Calculated properties

monoclinic Sr6Ca2Mn5Fe3O24 [P2] by r2SCAN+U => Fermi-level DOS projected onto Sr 4d orbitals (per eV per Sr atom) 0.003, Fermi-level DOS projected onto Ca 3d orbitals (per eV per Ca atom) 0.003, Fermi-level DOS projected onto Mn 3d orbitals (per eV per Mn atom) 0.036, Fermi-level DOS projected onto Fe 3d orbitals (per eV per Fe atom) 0.14, Fermi-level DOS projected onto O 2p orbitals (per eV per O atom) 0.10
tetragonal YIn2Sn [I-4m2] by r²SCAN => Fermi-level DOS projected onto Y 4d orbitals (per eV per Y atom) 0.75, Fermi-level DOS projected onto In 5s orbitals (per eV per In atom) 0.056, Fermi-level DOS projected onto In 5p orbitals (per eV per In atom) 0.21, Fermi-level DOS projected onto Sn 5s orbitals (per eV per Sn atom) 0.046, Fermi-level DOS projected onto Sn 5p orbitals (per eV per Sn atom) 0.33
ScMgGaSn [Pmmm] by r²SCAN => Fermi-level DOS projected onto Sc 3d orbitals (per eV per Sc atom) 0.69, Fermi-level DOS projected onto Ga 4s orbitals (per eV per Ga atom) 0.10, Fermi-level DOS projected onto Ga 4p orbitals (per eV per Ga atom) 0.27, Fermi-level DOS projected onto Sn 5s orbitals (per eV per Sn atom) 0.053, Fermi-level DOS projected onto Sn 5p orbitals (per eV per Sn atom) 0.26
hexagonal CaLa2Mg6 [P6/mmm] by r²SCAN => Fermi-level DOS projected onto Ca 3d orbitals (per eV per Ca atom) 0.70, Fermi-level DOS projected onto La 5d orbitals (per eV per La atom) 1.38, Fermi-level DOS projected onto La 4f orbitals (per eV per La atom) 0.13
orthorhombic BaSrAl4 [Imm2] by r²SCAN => Fermi-level DOS projected onto Ba 5d orbitals (per eV per Ba atom) 0.12, Fermi-level DOS projected onto Sr 4d orbitals (per eV per Sr atom) 0.093, Fermi-level DOS projected onto Al 3p orbitals (per eV per Al atom) 0.10
monoclinic Ba5GaBr5 [C2/m] by r2SCAN+rVV10 => Fermi-level DOS projected onto Ba 5d orbitals (per eV per Ba atom) 0.34, Fermi-level DOS projected onto Ga 4s orbitals (per eV per Ga atom) 0.004, Fermi-level DOS projected onto Ga 4p orbitals (per eV per Ga atom) 0.52, Fermi-level DOS projected onto Br 4p orbitals (per eV per Br atom) 0.010
Mg8Ag6Sn [R-3] by r²SCAN => Fermi-level DOS projected onto Ag 4d orbitals (per eV per Ag atom) 0.027, Fermi-level DOS projected onto Sn 5s orbitals (per eV per Sn atom) 0.049, Fermi-level DOS projected onto Sn 5p orbitals (per eV per Sn atom) 0.49
monoclinic Sr2AgAu6Ge [C2/m] by r²SCAN => Fermi-level DOS projected onto Sr 4d orbitals (per eV per Sr atom) 0.38, Fermi-level DOS projected onto Ag 4d orbitals (per eV per Ag atom) 0.047, Fermi-level DOS projected onto Au 5d orbitals (per eV per Au atom) 0.073, Fermi-level DOS projected onto Ge 4s orbitals (per eV per Ge atom) 0.075, Fermi-level DOS projected onto Ge 4p orbitals (per eV per Ge atom) 0.50
tetragonal Hf3NbRu2 [P4/mmm] by r²SCAN => Fermi-level DOS projected onto Hf 5d orbitals (per eV per Hf atom) 0.52, Fermi-level DOS projected onto Nb 4d orbitals (per eV per Nb atom) 1.09, Fermi-level DOS projected onto Ru 4d orbitals (per eV per Ru atom) 0.22
monoclinic Ni2S [C2/c] by r²SCAN => Fermi-level DOS projected onto Ni 3d orbitals (per eV per Ni atom) 0.66, Fermi-level DOS projected onto S 3p orbitals (per eV per S atom) 0.36
HoTi2Ga4 [I4/mmm] by r²SCAN => Fermi-level DOS projected onto Ho 5d orbitals (per eV per Ho atom) 0.44, Fermi-level DOS projected onto Ti 3d orbitals (per eV per Ti atom) 1.06, Fermi-level DOS projected onto Ga 4s orbitals (per eV per Ga atom) 0.018, Fermi-level DOS projected onto Ga 4p orbitals (per eV per Ga atom) 0.19
monoclinic BaIr2As2 [C2/c] by r²SCAN => Fermi-level DOS projected onto Ba 5d orbitals (per eV per Ba atom) 0.22, Fermi-level DOS projected onto Ir 5d orbitals (per eV per Ir atom) 0.37, Fermi-level DOS projected onto As 4s orbitals (per eV per As atom) 0.033, Fermi-level DOS projected onto As 4p orbitals (per eV per As atom) 0.17
monoclinic La2RhAgGa [P2_1/m] by r²SCAN => Fermi-level DOS projected onto La 5d orbitals (per eV per La atom) 0.93, Fermi-level DOS projected onto La 4f orbitals (per eV per La atom) 0.10, Fermi-level DOS projected onto Rh 4d orbitals (per eV per Rh atom) 0.33, Fermi-level DOS projected onto Ag 4d orbitals (per eV per Ag atom) 0.059, Fermi-level DOS projected onto Ga 4s orbitals (per eV per Ga atom) 0.043, Fermi-level DOS projected onto Ga 4p orbitals (per eV per Ga atom) 0.75
LaScIr [Pnma] by r²SCAN => Fermi-level DOS projected onto La 5d orbitals (per eV per La atom) 1.08, Fermi-level DOS projected onto La 4f orbitals (per eV per La atom) 0.093, Fermi-level DOS projected onto Sc 3d orbitals (per eV per Sc atom) 0.87, Fermi-level DOS projected onto Ir 5d orbitals (per eV per Ir atom) 0.20
orthorhombic Zn3In3Ga8 [Immm] by r²SCAN => Fermi-level DOS projected onto Zn 3d orbitals (per eV per Zn atom) 0.012, Fermi-level DOS projected onto In 5s orbitals (per eV per In atom) 0.15, Fermi-level DOS projected onto In 5p orbitals (per eV per In atom) 0.27, Fermi-level DOS projected onto Ga 4s orbitals (per eV per Ga atom) 0.085, Fermi-level DOS projected onto Ga 4p orbitals (per eV per Ga atom) 0.30
TaNi8 [I4/mmm] by r²SCAN => Fermi-level DOS projected onto Ta 5d orbitals (per eV per Ta atom) 0.24, Fermi-level DOS projected onto Ni 3d orbitals (per eV per Ni atom) 1.10